When Ba2CoIr3Cu2 (Pm) is calculated with DFT-r2SCAN, the formation enthalpy is -0.2 eV/atom. When HfTi3C4 (Pm-3m) is calculated with PET-OMat-S (machine-learned potential), the formation enthalpy is -0.9 eV/atom.